Calculated properties

Calculations on LaZnAl11O19 [P63mc, No. 186] with DFT-r2SCAN yield a molar heat capacity at constant volume at 50 K of 29 J/(mol K), a molar heat capacity at constant volume at 100 K of 122 J/(mol K), a molar heat capacity at constant volume at 200 K of 358 J/(mol K), a molar heat capacity at constant volume at 298 K of 522 J/(mol K), a molar heat capacity at constant volume at 600 K of 707 J/(mol K) and a molar heat capacity at constant volume at 1000 K of 765 J/(mol K).

Calculations on Ca3Ag7Zn2 [R-3m, No. 166] with DFT-r2SCAN yield a distance to the convex hull of 17 meV per atom, an atomisation energy per atom of 2.67 eV/atom, a Fermi-level density of states of 0.51 per eV per atom, a bare linear specific-heat coefficient γ_b of 14.4 mJ/(mol K²) and a density of 6.75 g/cc.

Calculations on Fe9Al2Si [P-3m1, No. 164] with PBEsol+DMFT yield a γ_el of 302.5 mJ/(mol K²).

With DFT-r2SCAN, we obtain for SmIrIn2 [Cmcm, No. 63] (remark: 4f levels left out) a distance to the convex hull of 0.0 meV per atom, a Fermi-level density of states of 0.58 per eV per atom, a bare linear specific-heat coefficient γ_b of 5.44 mJ/(mol K²), a density of 10.63 g/cc and a formation energy E_f calculated with spin–orbit coupling (SOC) of -0.681 eV/atom.

With DFT-r2SCAN, we obtain for Mg5Pd2Ga5 [C2/m] a distance to the convex hull of 25 meV per atom, an atomisation energy per atom of 2.94 eV/atom, a Fermi-level density of states of 0.27 per eV per atom, a bare linear specific-heat coefficient γ_b of 7.6 mJ/(mol K²) and a density of 5.24 g/cc.

Calculations on Y5P4Se [Immm, No. 71] with DFT-r2SCAN yield a distance to the convex hull of 4 meV per atom, an atomisation energy per atom of 5.63 eV/atom, a Fermi-level density of states of 0.18 per eV per atom, a bare linear specific-heat coefficient γ_b of 4.2 mJ/(mol K²) and a density of 4.66 g/cc.

With DFT-r2SCAN, we obtain for ZrTi5Nb2 [Fmm2, No. 42] a distance to the convex hull of 88 meV per atom, an atomisation energy per atom of 5.16 eV/atom, a Fermi-level density of states of 0.96 per eV per atom, a bare linear specific-heat coefficient γ_b of 18.16 mJ/(mol K²) and a density of 5.85 g/cc.

With DFT-r2SCAN, we obtain for CaRhAs2 [I4/mmm, No. 139] a distance to the convex hull of 70 meV per atom, an atomisation energy per atom of 4.18 eV/atom, a Fermi-level density of states of 0.45 per eV per atom, a bare linear specific-heat coefficient γ_b of 4.24 mJ/(mol K²) and a density of 6.06 g/cc.

With PBEsol+DMFT, we obtain for RhAgCu4 [P4/mmm, No. 123] a γ_el of 11.544 mJ/(mol K²).

Calculations on BaCa3Se4 [Pm-3m] with DFT-r2SCAN yield an isotropically averaged linear thermal expansion coefficient (TEC) at 300 K of 15.48 ppm/°C, a Grüneisen constant γ at 300 K of 1.611, a Cp (300 K) of 197.12 J/(mol K) and an entropy at 298.15 K of 313.28 J/(mol K).

With r2SCAN+rVV10, harmonic, at constant volume, we obtain for Sc5SiTe4 [R-3m, No. 166] (element: Te) a C_v (r2SCAN, harmonic, T = 298 K) of 235 J/(mol K).

With r2SCAN+U, we obtain for ZnV3O8 [Iba2, No. 45] a lattice vibrational entropy at 50 K of 12 J/(mol K), a lattice vibrational entropy at 100 K of 50 J/(mol K), a lattice vibrational entropy at 200 K of 142 J/(mol K), a lattice vibrational entropy at 298 K of 220 J/(mol K), a lattice vibrational entropy at 600 K of 392 J/(mol K) and a lattice vibrational entropy at 1000 K of 535 J/(mol K).

Calculations on SrTiNiAs2 [I-4m2, No. 119] with PBEsol+DMFT yield a γ_el of 1.555 mJ/(mol K²).

Calculations on Pt4NiHg [P4/mmm, No. 123] (using the Pt4NiZn cell parameters) with PBEsol+DMFT yield a γ_el of 25.338 mJ/(mol K²).

With DFT-r2SCAN, we obtain for Mg3ZnS4 [P-43m, No. 215] a lattice vibrational entropy at 50 K of 16.8 J/(mol K), a lattice vibrational entropy at 100 K of 58.4 J/(mol K), a lattice vibrational entropy at 200 K of 143.2 J/(mol K), a lattice vibrational entropy at 298 K of 209.6 J/(mol K), a lattice vibrational entropy at 600 K of 339.2 J/(mol K) and a lattice vibrational entropy at 1000 K of 439.2 J/(mol K).

Calculations on ZnNiZrO5 [Pbam, No. 55] with a learned potential, harmonic, on a structure that the potential relaxed and DFT didn't yield a MLIP ratio of the top to the bottom of the first phonon gap (1 if gapless) of 1.01, a vibrational zero-point energy calculated with a machine learning force field of 74.5 meV per atom and a S_vib (298 K, MLIP) of 130.4 J/(mol K).

With r2SCAN+U, harmonic, at constant volume, we obtain for K2Ti4O9 [C2/c, No. 15] a C_V at 298 K (harmonic, r²SCAN+U) of 284 J/(mol K).

Calculations on YPdP [P63/mmc] with DFT-r2SCAN yield a distance to the convex hull of 0.0 meV per atom, an atomisation energy per atom of 5.26 eV/atom, a Fermi-level density of states of 0.27 per eV per atom, a bare linear specific-heat coefficient γ_b of 1.89 mJ/(mol K²) and a density of 6.67 g/cc.

With a learned potential, harmonic, on a structure that the potential relaxed and DFT didn't, we obtain for HfZrN [P3m1] a MLIP ratio of the top to the bottom of the first phonon gap (1 if gapless) of 1.75, a vibrational zero-point energy calculated with a machine learning force field of 49.4 meV per atom and a S_vib (298 K, MLIP) of 76.5 J/(mol K).

With r2SCAN+U, we obtain for Li4FeO(PO4)2 [C2/m, No. 12] a distance to the convex hull of 69 meV per atom, a Fermi-level density of states of 0.11 per eV per atom, a bare linear specific-heat coefficient γ_b of 4.3 mJ/(mol K²) and a density of 2.92 g/cc.

With PBEsol+DMFT, we obtain for SrCo3 [R-3m, No. 166] (using the SrCu3 cell parameters) a γ_el of 119.52 mJ/(mol K²).

With DFT-r2SCAN, we obtain for Y4PS3 [I4/mmm, No. 139] a distance to the convex hull of 0.0 meV per atom, an atomisation energy per atom of 5.81 eV/atom, a Fermi-level density of states of 0.37 per eV per atom, a bare linear specific-heat coefficient γ_b of 7.04 mJ/(mol K²) and a density of 4.65 g/cc.

With PBEsol+DMFT, we obtain for CoCuIn3 [P3m1, No. 156] a γ_el of 6.600 mJ/(mol K²).

Calculations on Sc3NiAl5 [P-62m, No. 189] with PBEsol+DMFT yield a γ_el of 7.668 mJ/(mol K²).